Simulation summary

At the DFT-r2SCAN level, orthorhombic Sr2TaN3 (Cmc2_1, #36) shows a frequency ω of the strongest infrared-active mode of 656 1/cm, a maximum IR mode intensity of 1773 km/mol, a sum of infrared (IR) band intensities of 6226 km/mol and a highest polar LO phonon frequency of 887 1/cm.

At the r²SCAN+rVV10 and r²SCAN level, ScPSe2S2 (P-1) shows a frequency ω of the strongest infrared-active mode of 581 1/cm, a maximum IR mode intensity of 344 km/mol, a sum of infrared (IR) band intensities of 1997 km/mol and a highest polar LO phonon frequency of 599 1/cm.

At the r²SCAN+rVV10 and r²SCAN level, triclinic C12H12Br2CdN2O2 (P-1, #2) shows a frequency ω of the strongest infrared-active mode of 1636 1/cm, a maximum IR mode intensity of 1106 km/mol, a sum of infrared (IR) band intensities of 4117 km/mol and a highest polar LO phonon frequency of 3199 1/cm.

According to r²SCAN+U+rVV10 and HSE06, monoclinic NH4Ni(HCO2)Cl2 (C2/c, #15) has a frequency ω of the strongest infrared-active mode of 3096 1/cm, a maximum IR mode intensity of 1947 km/mol, a sum of infrared (IR) band intensities of 7785 km/mol and a highest polar LO phonon frequency of 3422 1/cm.

According to r²SCAN+U and HSE06, VMo2S4 (C2/m) has a frequency ω of the strongest infrared-active mode of 324 1/cm, a maximum IR mode intensity of 291 km/mol, a sum of infrared (IR) band intensities of 1328 km/mol and a highest polar LO phonon frequency of 386 1/cm.

At the r²SCAN+U and PBEsol+U level, orthorhombic Co2Mn3O8 (Pmn2_1, #31) shows a frequency ω of the strongest infrared-active mode of 460 1/cm, a maximum IR mode intensity of 1820 km/mol, a sum of infrared (IR) band intensities of 10927 km/mol and a highest polar LO phonon frequency of 721 1/cm.

According to DFT-r2SCAN, rhombohedral NaNdS2 (R-3m, #166) has a frequency ω of the strongest infrared-active mode of 174 1/cm, a maximum IR mode intensity of 1289 km/mol, a sum of infrared (IR) band intensities of 1658 km/mol and a highest polar LO phonon frequency of 305 1/cm.

According to DFT-r2SCAN, orthorhombic NaTaO3 (Pnma) has a frequency ω of the strongest infrared-active mode of 81 1/cm, a maximum IR mode intensity of 1600 km/mol, a sum of infrared (IR) band intensities of 8988 km/mol and a highest polar LO phonon frequency of 843 1/cm.

At the DFT-r2SCAN level, cubic Sr4Bi6O19 (I23, #197) shows a frequency ω of the strongest infrared-active mode of 460 1/cm, a maximum IR mode intensity of 5122 km/mol, a sum of infrared (IR) band intensities of 19912 km/mol and a highest polar LO phonon frequency of 653 1/cm.

At the r²SCAN+U and HSE06 level, h-MnInO3 (P6_3cm, #185) shows a frequency ω of the strongest infrared-active mode of 320 1/cm, a maximum IR mode intensity of 1718 km/mol, a sum of infrared (IR) band intensities of 4539 km/mol and a highest polar LO phonon frequency of 738 1/cm.

According to r²SCAN+rVV10 and r²SCAN, orthorhombic Sr3GaP3 (Cmce, #64) has a frequency ω of the strongest infrared-active mode of 209 1/cm, a maximum IR mode intensity of 562 km/mol, a sum of infrared (IR) band intensities of 3538 km/mol and a highest polar LO phonon frequency of 338 1/cm.

At the DFT-r2SCAN level, calcite-type ZnCO3 shows a frequency ω of the strongest infrared-active mode of 1410 1/cm, a maximum IR mode intensity of 3100 km/mol, a sum of infrared (IR) band intensities of 3910 km/mol and a highest polar LO phonon frequency of 1576 1/cm.

According to PBEsol+U, CoAl2O4 (Fd-3m) has a frequency ω of the strongest infrared-active mode of 477 1/cm, a maximum IR mode intensity of 3371 km/mol, a sum of infrared (IR) band intensities of 5232 km/mol and a highest polar LO phonon frequency of 800 1/cm.

According to r²SCAN+U and HSE06, monoclinic ZnNiAlO4 (C2/c, #15) has a frequency ω of the strongest infrared-active mode of 561 1/cm, a maximum IR mode intensity of 713 km/mol, a sum of infrared (IR) band intensities of 3927 km/mol and a highest polar LO phonon frequency of 749 1/cm.

According to DFT-r2SCAN, rhombohedral MgZrN2 (R-3m, #166) has a frequency ω of the strongest infrared-active mode of 291 1/cm, a maximum IR mode intensity of 4768 km/mol, a sum of infrared (IR) band intensities of 7671 km/mol and a highest polar LO phonon frequency of 676 1/cm.

At the r²SCAN+U and HSE06 level, rhombohedral CoZrF6 shows a frequency ω of the strongest infrared-active mode of 500 1/cm, a maximum IR mode intensity of 1450 km/mol, a sum of infrared (IR) band intensities of 2946 km/mol and a highest polar LO phonon frequency of 644 1/cm.

At the r²SCAN+rVV10 and r²SCAN level, tetragonal Tl5Se2I (I4/mcm, #140) shows a frequency ω of the strongest infrared-active mode of 65 1/cm, a maximum IR mode intensity of 587 km/mol, a sum of infrared (IR) band intensities of 1656 km/mol and a highest polar LO phonon frequency of 131 1/cm.

According to r²SCAN+rVV10 and r²SCAN, trigonal In2SeS (P3m1, #156) has a frequency ω of the strongest infrared-active mode of 143 1/cm, a maximum IR mode intensity of 306 km/mol, a sum of infrared (IR) band intensities of 640 km/mol and a highest polar LO phonon frequency of 367 1/cm.

According to DFT-r2SCAN, tetragonal La2Hf2O5S2 (I4/mmm, #139) has a frequency ω of the strongest infrared-active mode of 267 1/cm, a maximum IR mode intensity of 2975 km/mol, a sum of infrared (IR) band intensities of 12062 km/mol and a highest polar LO phonon frequency of 962 1/cm.

According to r²SCAN and HSE06, monoclinic Ba2RuF8 (C2/m, #12) has a frequency ω of the strongest infrared-active mode of 623 1/cm, a maximum IR mode intensity of 666 km/mol, a sum of infrared (IR) band intensities of 2963 km/mol and a highest polar LO phonon frequency of 687 1/cm.

According to DFT-r2SCAN, monoclinic BaPO3F (P2_1/c, #14) has a frequency ω of the strongest infrared-active mode of 1126 1/cm, a maximum IR mode intensity of 731 km/mol, a sum of infrared (IR) band intensities of 2862 km/mol and a highest polar LO phonon frequency of 1220 1/cm.

At the r²SCAN+rVV10 and r²SCAN level, orthorhombic C6H6CuN5 (Pmmn, #59) shows a frequency ω of the strongest infrared-active mode of 2254 1/cm, a maximum IR mode intensity of 2225 km/mol, a sum of infrared (IR) band intensities of 3576 km/mol and a highest polar LO phonon frequency of 3107 1/cm.

According to r²SCAN+U+rVV10 and PBEsol+U, monoclinic V3WSe8 (Cm, #8) has a frequency ω of the strongest infrared-active mode of 277 1/cm, a maximum IR mode intensity of 17.4 km/mol, a sum of infrared (IR) band intensities of 69.9 km/mol and a highest polar LO phonon frequency of 352 1/cm.

According to DFT-r2SCAN, tetragonal Ta2Co2AlSb (I-42d, #122) has a frequency ω of the strongest infrared-active mode of 273 1/cm, a maximum IR mode intensity of 952 km/mol, a sum of infrared (IR) band intensities of 4163 km/mol and a highest polar LO phonon frequency of 359 1/cm.

At the r²SCAN+U and HSE06 level, orthorhombic TlCrMo2O8 (Pnma, #62) shows a frequency ω of the strongest infrared-active mode of 770 1/cm, a maximum IR mode intensity of 3055 km/mol, a sum of infrared (IR) band intensities of 10856 km/mol and a highest polar LO phonon frequency of 1007 1/cm.

At the DFT-r2SCAN level, K2CdP2O7 (C2/c) shows a frequency ω of the strongest infrared-active mode of 1087 1/cm, a maximum IR mode intensity of 1482 km/mol, a sum of infrared (IR) band intensities of 6769 km/mol and a highest polar LO phonon frequency of 1228 1/cm.

According to DFT-r2SCAN, SrPbSiO4 (P212121) has a frequency ω of the strongest infrared-active mode of 868 1/cm, a maximum IR mode intensity of 1213 km/mol, a sum of infrared (IR) band intensities of 5219 km/mol and a highest polar LO phonon frequency of 971 1/cm.

At the DFT-r2SCAN level, hexagonal NdTa7O19 (P-6c2, #188) shows a frequency ω of the strongest infrared-active mode of 271 1/cm, a maximum IR mode intensity of 6275 km/mol, a sum of infrared (IR) band intensities of 46327 km/mol and a highest polar LO phonon frequency of 990 1/cm.

At the r²SCAN and HSE06 level, orthorhombic BaFe2OS2 (Pmmn, #59) shows a frequency ω of the strongest infrared-active mode of 590 1/cm, a maximum IR mode intensity of 1400 km/mol, a sum of infrared (IR) band intensities of 3292 km/mol and a highest polar LO phonon frequency of 690 1/cm.